Calculated properties

Compound  Space group  Case  Theory  Remark  Result  observed
PtSe$_4$  P2$_1$/c, no. 14  conduction electrons  HSE06 + SOC  -  maximum S²σ/τ at 300 K 6.6 ×10¹⁰ W/(m K² s); maximum S²σ/τ at 600 K 20 ×10¹⁰ W/(m K² s); maximum S²σ/τ at 900 K 29 ×10¹⁰ W/(m K² s)  -
Nb$_6$PtIn  Pm$\bar{3}$, no. 200  -  r2SCAN  -  density of states at the Fermi energy including spin-orbit interaction 1.45 per eV per atom  -
HfGeO4  C2/m  on the lattice of TiGeO4  evGW0@r2SCAN  -  computed bandgap 6.35 eV  -
C$_2$H$_6$CdCl$_2$N$_{10}$  P2$_1$/c, no. 14  -  r2SCAN+rVV10  -  absolute value of the nuclear quadrupole coupling constant of chlorine 10.9 MHz; maximum chlorine nuclear quadrupole resonance (NQR) frequency 5.46 MHz  -
Bi2O3  Fdd2  -  r2SCAN  -  computed E$_g$ (direct) 2.74 eV  Bi2O3 (β, tetragonal, P-421c): band gap 2.58 eV
CuAl5Se8  C2  -  r2SCAN  -  energy above hull (E$_{hull}$) 0.0 meV/atom; cohesive energy per atom 3.94 eV/atom; density 4.12 g/cc  -
C$_{24}$H$_{32}$Br$_6$N$_4$Pb  P$\bar{1}$, no. 2  -  r2SCAN+rVV10  -  energy above hull (E$_{hull}$) 131 meV/atom; cohesive energy per atom 4.55 eV/atom; density 2.45 g/cc; formation energy per atom including spin-orbit coupling -0.204 eV/atom  -
BaSiO3  C2/c  at 600 K  r2SCAN  -  lattice thermal conductivity κ$_L$ in the a direction 1.4 W m-1 K-1; κ$_{ph}$ ∥ b 1.3 W m-1 K-1; LTC along the c-axis 1.6 W m-1 K-1  -
Ca$_2$LaGaO  P4/mmm, no. 123  -  r2SCAN  -  average net Bader charge per Ca atom 1.30 e; average net Bader charge per La atom 1.29 e; average net Bader charge per Ga atom -2.37 e; average net Bader charge per O atom -1.52 e  -
ZnIn$_2$TeSe$_3$  P1, no. 1  vacant In site (Va$_\text{In}$), Wyck. 1a, frac. coords. 0.49 0.52 0.0  r2SCAN+rVV10 with HSE06 band edges  further charges may be stable  E(2+/+) - E$_{VBM}$ 0.15 eV; E$_{CBM}$ - E(2+/+) 1.50 eV; E(+/−) - E$_{VBM}$ 0.53 eV; E$_{CBM}$ - E(+/−) 1.13 eV; E(2−/3−) - E$_{VBM}$ 1.58 eV; E$_{CBM}$ - E(2−/3−) 0.08 eV  -
Ag$_2$TiO$_3$  C2/c, no. 15  -  r2SCAN + SOC  -  thermopower S (undoped, T = 900 K) -746 μV K⁻¹  -
ZrSnGe$_2$O$_7$  C2, no. 5  -  r2SCAN  -  density 5.16 g/cc  -
EuZrI$_6$  C2/c, no. 15  -  r2SCAN+rVV10  -  energy above hull (E$_{hull}$) 1 meV/atom; cohesive energy per atom 3.49 eV/atom; density 4.96 g/cc; formation energy per atom including spin-orbit coupling -1.341 eV/atom  -
Y$_2$Pt$_3$Ge  R$\bar{3}$m, no. 166  -  r2SCAN  -  N_4d(E$_F$) of Y in states/(eV·Y atom) 0.41; N_5d(E$_F$) of Pt in states/(eV·Pt atom) 0.17; N_4s(E$_F$) of Ge in states/(eV·Ge atom) 0.042; N_4p(E$_F$) of Ge in states/(eV·Ge atom) 0.27  -
NbNi2Si2  I4/mmm  -  r2SCAN  -  bulk modulus B$_0$ 208 GPa  -
Cu  Fm$\bar{3}$m, no. 225  isolated Y solute atom  r2SCAN  it replaces Cu  ΔH$_{sol}$ (elemental solute reference) 1.05 eV; dissolution enthalpy under solute-saturated conditions 2.21 eV; relaxation volume ΔV$_{rel}$ 16.4 Å³ per solute atom; strongest impurity–vacancy binding energy (vacancy on a neighbouring site) 0.97 eV  -
Ce$_3$PdIn$_{11}$  P4/mmm, no. 123  -  r2SCAN  -  cohesive energy per atom 3.38 eV/atom; density 7.88 g/cc  -
Ti$_6$PtIn  Pm$\bar{3}$, no. 200  -  r2SCAN  -  magnetization M 0.00 μ_B/atom  -
Y$_4$Ag$_3$In  R$\bar{3}$m, no. 166  -  r2SCAN  -  bulk modulus B$_0$ 69 GPa  -
LiTbSe$_2$  R$\bar{3}$m, no. 166  -  r2SCAN  -  Fröhlich polaron constant α of conduction electrons 1.61; polaron binding energy E$_{pol}$ (electron) 53 meV; electron polaron effective mass 0.61 m_0; hole polaron coupling constant (Froehlich alpha) 2.81; hole polaron binding energy 93 meV; average energy of the polar longitudinal-optic modes 32 meV  -
anyuiite (AuPb$_2$)  -  -  r2SCAN  -  R at λ = 450 nm 69 %; R at λ = 550 nm 69 %; R at λ = 633 nm 66 %; R at λ = 650 nm 66 %  -
PtGe$_2$(101)/Ca$_4$P$_2$O(001) interface  -  -  r2SCAN+rVV10  this method failed a lab check: work of separation  work of separation (WoS) 1.54 J/m²  -
Tl$_2$MgSnS$_4$  I$\bar{4}$2m, no. 121  -  r2SCAN+rVV10  -  m* of holes parallel to the (001) plane 0.42 m_0; hole effective mass along the c axis 3.3 m_0  -
LiGaHfBr$_6$  P$\bar{3}$1c, no. 163  -  r2SCAN+rVV10  -  electric field gradient V$_{zz}$ at Li 0.00 ×10²¹ V/m²; electric field gradient V$_{zz}$ at Ga -0.25 ×10²¹ V/m²; asymmetry parameter of the electric field gradient at Ga 0.00; absolute value of the nuclear quadrupole coupling constant of gallium 1.02 MHz; maximum gallium nuclear quadrupole resonance (NQR) frequency 0.509 MHz; electric field gradient V$_{zz}$ at Hf -0.38 ×10²¹ V/m²  -